| Formula | Symmetry | Functional | HSE06 bulk modulus (Reuss average) at 300 K [GPa] | Mean α_L (HSE06, 300–1000 K) [ppm/K] | Average linear thermal expansion coefficient at 300 K (HSE06) [ppm/K] | Average Grüneisen parameter at 300 K (HSE06) | C_p(300 K) from HSE06 [J/(mol K)] | Thermal pressure coefficient γ_V at 300 K calculated with HSE06 [MPa/K] |
|---|---|---|---|---|---|---|---|---|
| Pr2MoB2O9 | P-1 | first-order quasi-harmonic phonons in HSE06 (with r2SCAN's k-mesh correction) | 79.9 | 9.6 | 8.6 | 0.98 | 238 | 2.09 |